Calculated properties

compound & space group & functional & result \\
\hline
orthorhombic Zr$_2$TiRh$_5$ & Pbam, #55 & DFT (r2SCAN) & conventional cell volume (16 atoms) 250.7 Å³ \\
InGa7Se8 & P3m1 & PBE+D3(BJ) & unit cell volume (16 atoms) 401.9 Å³ \\
rhombohedral Pb$_2$SnV$_6$O$_{18}$ & R3m, #160 & PBE+U & unit cell volume (hexagonal axes) 1067 Å³; number of formula units Z 3; volume per atom 13.17 Å³ \\
triclinic K$_2$AlGaSe$_4$ & P1, #1 & hybrid DFT (HSE06) & conventional cell volume 745.8 Å³; number of formula units Z 3 \\
orthorhombic Co$_5$CuTi$_6$ & Cmmm, #65 & EAM (force field) & conventional cell volume 342.4 Å³; number of atoms in the cell 24; volume per atom 14.26 Å³ \\
Ba3Sc2H2O5 & I4/mmm & r2SCAN+rVV10 & conventional cell volume 385.0 Å³; number of atoms in the cell 24 \\
orthorhombic InAs & Cmc2$_1$, #36 & DFT-PBEsol & unit cell volume 225.5 Å³; number of formula units Z 4 \\
double perovskite Cs2AgInF6 & Fm-3m & DFT (r2SCAN) & cell volume (40 atoms) 742.4 Å³ \\
rhombohedral Y$_2$GaN$_3$ & R3, #146 & PET-OMat-S+D3(BJ) (machine-learned potential) & unit cell volume (hexagonal axes, 36 atoms) 553.7 Å³ \\
monoclinic Ag$_2$Zn$_2$Al & C2/c, #15 & DFT (r2SCAN) & conventional cell volume 311.2 Å³; number of atoms in the cell 20; volume per atom 15.56 Å³ \\
cubic YTiH$_6$ & Fm$\bar{3}$m, #225 & SevenNet-l3i5 (machine-learned potential) & unit cell volume (32 atoms) 500.9 Å³ \\
orthorhombic TiMo$_2$Sb$_3$Te$_4$ & Fmm2, #42 & r2SCAN+rVV10 & unit cell volume (Z = 8) 1814 Å³ \\
monoclinic Co$_2$Hf$_3$Ge$_4$ & C2/m, #12 & hybrid DFT (HSE06) & unit cell volume 285.8 Å³; number of formula units Z 2 \\
trigonal WTeSO$_9$ & P3m1, #156 & DFT-PBE & volume of the unit cell 146.3 Å³; number of atoms in the cell 12 \\
orthorhombic CeSi$_5$ & Immm, #71 & DFT (r2SCAN) & volume of the unit cell (12 atoms) 210.0 Å³; volume per atom 17.50 Å³ \\
tetragonal HfZrRuNi & P4mm, #99 & DFT-PBEsol & unit cell volume 64.79 Å³; number of atoms in the cell 4; volume per atom 16.20 Å³ \\
Nb5Ga3 & I4/mcm & r2SCAN-L & volume of the conventional unit cell 540.2 Å³; number of atoms in the cell 32 \\
monoclinic Cd$_2$HgZn$_2$S$_5$ & Cm, #8 & DFT-PBE & unit cell volume 472.3 Å³; number of formula units Z 2 \\
monoclinic Na$_2$SnZrSe$_2$S$_2$ & P2/m, #10 & BEEF-vdW & volume of the unit cell 194.0 Å³; number of atoms in the cell 8 \\
tetragonal BaLa$_2$Ag$_3$ & P4/mmm, #123 & DFT (r2SCAN) & volume of the conventional unit cell (Z = 1) 178.2 Å³ \\
cubic CaIrP & P2$_1$3, #198 & DFT (r2SCAN) & volume of the unit cell (Z = 4) 236.4 Å³ \\
NbP2O6 & Pbca & SevenNet-l3i5 (machine-learned potential) & unit cell volume (36 atoms) 488.6 Å³; volume per atom 13.57 Å³ \\
trigonal Zn$_4$STe$_3$ & P3m1, #156 & PET-OMat-S (machine-learned potential) & unit cell volume 217.4 Å³; number of atoms in the cell 8 \\
monoclinic Au$_2$P$_7$ & C2/m, #12 & DFT (r2SCAN) & volume of the unit cell (Z = 8) 1413 Å³ \\
Sr2ZnO2ClBr & I4mm & PBEsol+D3 & volume of the conventional unit cell 253.1 Å³; number of atoms in the cell 14 \\
MgFeRh4Al2 & P4/mmm & DFT-PBEsol & conventional cell volume (8 atoms) 106.9 Å³; volume per atom 13.36 Å³ \\
orthorhombic LiCm$_2$HO$_3$ & Immm, #71 & DFT (r2SCAN) & unit-cell volume 158.5 Å³; number of atoms in the cell 14 \\
rhombohedral ZnSiS$_3$ & R$\bar{3}$, #148 & DFT (r2SCAN) & unit-cell volume (hexagonal axes) 556.0 Å³; number of formula units Z 6 \\
monoclinic Sr$_3$In$_2$Ga$_2$ & C2/m, #12 & DFT (r2SCAN) & conventional cell volume (14 atoms) 435.0 Å³ \\
monoclinic Pd$_4$AuSn & C2, #5 & r2SCAN+SOC & unit cell volume (Z = 2) 193.0 Å³ \\
Li2O & Pn-3m & vdW-DF-C09 & conventional cell volume (6 atoms) 74.90 Å³; volume per atom 12.48 Å³ \\
tetragonal MgAg$_2$Au & I$\bar{4}$m2, #119 & DFT (r2SCAN) & volume of the conventional unit cell (8 atoms) 138.9 Å³; volume per atom 17.36 Å³ \\